Calculated properties

- non-crystalline Fe–Ni–P (50 at.% Fe, 33 at.% Ni and 17 at.% P): r²SCAN (remark: a learned potential made the glass) vibrational entropy at 300 K 3.52 k_B per atom, zero-point energy 38.3 meV/atom
- amorphous Si53Al47 oxynitride with 25% N: r2SCAN+rVV10 (remark: a learned potential made the glass) vibrational entropy at 300 K 1.52 k_B per atom, zero-point energy 100 meV/atom
- Sn0.6Zn0.33Al0.07Ox glass: r2SCAN+rVV10 (remark: a learned potential made the glass) vibrational entropy at 300 K 2.42 k_B per atom, zero-point energy 67.4 meV/atom
- Zr-doped HfO2 glass (17 cation % Zr): r2SCAN+rVV10 (remark: a learned potential made the glass) vibrational entropy at 300 K 2.43 k_B per atom, zero-point energy 67.6 meV/atom
- Ge–As–Se glass (11 at.% Ge, 23 at.% As and 66 at.% Se): r2SCAN+rVV10 (remark: a learned potential made the glass) vibrational entropy at 300 K 4.98 k_B per atom, zero-point energy 27.0 meV/atom
- amorphous Si55H37N8 at 1.890 g/cm³: r2SCAN+rVV10 (remark: a learned potential made the glass) vibrational entropy at 300 K 1.78 k_B per atom, zero-point energy 126 meV/atom
- non-crystalline Co–Fe–Ta–B (40 at.% Co, 29 at.% Fe, 5 at.% Ta and 26 at.% B): r²SCAN (remark: a learned potential made the glass) vibrational entropy at 300 K 2.90 k_B per atom, zero-point energy 51.5 meV/atom
- amorphous Ge26Se57S17: r2SCAN+rVV10 (remark: a learned potential made the glass) vibrational entropy at 300 K 4.58 k_B per atom, zero-point energy 31.6 meV/atom
- Si0.58Al0.32P0.1Ox glass: r2SCAN+rVV10 (remark: a learned potential made the glass) vibrational entropy at 300 K 1.70 k_B per atom, zero-point energy 101 meV/atom
- amorphous Si36Al35Ti22P7 oxide: r2SCAN+rVV10 (remark: a learned potential made the glass) vibrational entropy at 300 K 1.78 k_B per atom, zero-point energy 94.2 meV/atom
- non-crystalline Ti–Zr–Si (43 at.% Ti, 30 at.% Zr and 27 at.% Si): r²SCAN (remark: a learned potential made the glass) vibrational entropy at 300 K 3.49 k_B per atom, zero-point energy 38.8 meV/atom
- Ag–Ge–Sb–Se glass (7 at.% Ag, 7 at.% Ge, 25 at.% Sb and 61 at.% Se): r2SCAN+rVV10 (remark: a learned potential made the glass) vibrational entropy at 300 K 5.36 k_B per atom, zero-point energy 22.8 meV/atom